1. Zn2CdO3 in Cmc2_1: r²SCAN unit cell volume 314.4 Å³, number of atoms in the cell 24
2. Be4B6O13 in P3: HSE unit cell volume 185.8 Å³, number of formula units Z 1, volume per atom 8.080 Å³
3. Y2LaInO in P4/mmm: mBEEF unit cell volume (5 atoms) 116.5 Å³
4. Sr3YCrTc3O12 in P1: r2SCAN+U volume of the conventional unit cell 240.8 Å³, number of formula units Z 1, volume per atom 12.04 Å³